{"compound": "scheelite O4RbRu", "method": "HSE06", "max. abs. magnetic moment per Ru atom (within atomic spheres) [μ_B]": 0.38}
{"compound": "Rb2PbNiF6 (rubidium lead nickel fluoride)", "space_group": "Fm-3m", "method": "HSE06", "max. abs. magnetic moment per Ni atom (within atomic spheres) [μ_B]": 1.75}
{"compound": "CaLaFeO4 (calcium lanthanum iron oxide)", "space_group": "I4mm", "method": "HSE06", "max. abs. magnetic moment per Fe atom (within atomic spheres) [μ_B]": 3.89, "max. abs. magnetic moment per O atom (within atomic spheres) [μ_B]": 0.12}
{"compound": "MnO3Si", "space_group": "Pbcn", "method": "HSE06", "max. abs. magnetic moment per Mn atom (within atomic spheres) [μ_B]": 4.24}